Simulation summary

| compound | symmetry | case | functional | result |
|---|---|---|---|---|
| CuCr3O8 | C2/m, monoclinic | absolute temperature 600 K | r²SCAN+U | median speed (heat carriers along the worst direction) 1.5 km/s; median lifetime (heat carriers along the worst direction) 1.0 ps |
| C5H9N5S | P21/c | - | r²SCAN+rVV10 | distance to the next valence band 0.00 eV |
| Hf3PdCu2Al3 | P-62m, hexagonal | - | DFT-r2SCAN | interband ε2 (3 eV) 15; interband ε2 (5 eV) 9.6 |
| Mg3MoN4 | Pmn21, orthorhombic | - | DFT-r2SCAN | formation energy -1.00 eV/atom |
| Ca2MgRh4Ge3 | P-4m2 | - | DFT-r2SCAN | unscreened plasma energy of free electrons 3.84 eV; least unscreened plasma energy over polarisations 3.77 eV; lowest plasmon 14.76 eV; plasmonic quality −ε1/ε2 at 633 nm 0.21; sunlight absorbed by an opaque piece 40 %; daylight through a 10 nm film 27 % |
| CsAs2S4 | P-1, triclinic | - | r²SCAN+rVV10 | energy above hull 22 meV/atom; cohesive energy 3.27 eV/atom; density 3.69 g/cm³ |
| Cu2CdSiSeS3 | Cm, monoclinic | - | DFT-r2SCAN | distance to the next valence band 0.00 eV |
| LiGaAlSiSb(11-20) slab | R3m, rhombohedral | - | DFT-r2SCAN | surface energy 0.73 J/m2 |
| K6FeSi8 | P-1, triclinic | spin-paired calculation | DFT-r2SCAN | calculated band gap 0.59 eV |
| Li2H4O2BrI | Pmm2 | - | HSE06+BSE | refractive index at 589 nm with excitons 1.936 |
| ScPd6Sb2 | C2/m, monoclinic | - | DFT-r2SCAN | states at the Fermi level per eV per atom of its element (Sc 3d) 0.45; states at the Fermi level per eV per atom of its element (Pd 4d) 0.28; states at the Fermi level per eV per atom of its element (Sb 5s) 0.085; states at the Fermi level per eV per atom of its element (Sb 5p) 0.45 |
| Tl3CeBr7 | Cm, monoclinic | - | r²SCAN+rVV10 | electrons per atom (filled shells, Br 4p) 5.3; band centre from the valence band top (filled shells, Br 4p) -1.63 eV |
| Rb6PoO6 | R-3, rhombohedral | - | DFT-HSE06 | calculated least direct gap 2.54 eV; calculated band gap with spin-orbit coupling 2.54 eV; calculated least direct gap with spin-orbit coupling 2.56 eV |
| film of Ca2Ge(100) [Pnma] on Ag2SiO3(010) [P212121] | - | - | r²SCAN+rVV10 | work of separation 2.66 J/m²; shortest distance across 2.16 Å; interface dipole -2.70 eV |
| Na3BiV2O8 | P21/c, monoclinic | - | DFT-r2SCAN | quadrupole coupling size (V) 1.08 MHz; highest NQR line (V) 0.215 MHz |
| Mg3Hg5S5Te3 | P3m1 | - | PET-OMat-S (machine-learned potential) | elastic constant C44 11.31 GPa; Poisson's ratio (Hill average) 0.355; longitudinal speed of sound in a polycrystal 3.205 km/s; transverse speed of sound in a polycrystal 1.518 km/s; elastic Debye temperature 165.3 K |